Computed values

BaSnZr2O6 (space group Amm2)
functional: WC
unit cell volume (Z = 2): 292.0 Å³

RuBr<sub>3</sub> (ruthenium(III) bromide) (space group No. 59)
functional: r²SCAN+rVV10
conventional cell volume (Z = 4): 423.4 Å³
volume per atom: 26.46 Å³

Si<sub>2</sub>Te (space group No. 63)
functional: r²SCAN+D4
volume of the conventional unit cell (Z = 4): 312.5 Å³

Cs<sub>3</sub>NaPb<sub>7</sub>O<sub>16</sub> (space group No. 63)
functional: r²SCAN+rVV10
unit cell volume (Z = 4): 2195 Å³

SiSe<sub>2</sub> (silicon diselenide) (space group No. 122)
functional: PET-OMAD-S+D3(BJ) (machine-learned potential)
remark: doubtful: it relaxed to a cell whose proportions differ from the given one's by over 8%
unit cell volume: 277.9 Å³
number of atoms in the cell: 12

LaYSbTe (space group No. 160)
functional: HSE06
cell volume V (hexagonal axes, 12 atoms): 380.9 Å³
volume per atom: 31.74 Å³

VAg<sub>3</sub>Cu<sub>2</sub> (space group No. 123)
functional: r2SCAN
remark: not the ground state; doubtful
cell volume: 87.87 Å³
number of atoms in the cell: 6
volume per atom: 14.64 Å³

Mg<sub>4</sub>Bi<sub>2</sub>N (space group No. 139)
functional: LAK
unit cell volume: 294.7 Å³
number of formula units Z: 2
volume per atom: 21.05 Å³

MnTi<sub>2</sub>GeO<sub>6</sub> (space group No. 1)
functional: r²SCAN+U
volume of the conventional unit cell: 105.5 Å³
number of atoms in the cell: 10
volume per atom: 10.55 Å³

Ba2Ag2Sn (space group C2/c)
functional: r2SCAN
unit cell volume: 618.7 Å³
number of atoms in the cell: 20
volume per atom: 30.93 Å³

Ge<sub>2</sub>Ga<sub>2</sub>O<sub>5</sub> (space group No. 164)
functional: LDA
unit cell volume (Z = 1): 102.6 Å³

HfSiC<sub>2</sub> (space group No. 160)
functional: PET-MAD-S 1.6 (machine-learned potential)
volume of the unit cell (hexagonal axes, 12 atoms): 157.1 Å³

BiPtSe (space group No. 198)
functional: r2SCAN
unit cell volume (Z = 4): 275.2 Å³
volume per atom: 22.93 Å³

AlAsSiO (space group No. 129)
functional: HSE06
volume of the conventional unit cell: 127.9 Å³
number of atoms in the cell: 8

CsKNa2Te2 (space group P4mm)
functional: r2SCAN
cell volume: 228.8 Å³
number of formula units Z: 1

Pb<sub>2</sub>Bi (space group No. 191)
functional: r2SCAN
conventional cell volume: 93.79 Å³
number of atoms in the cell: 3
volume per atom: 31.26 Å³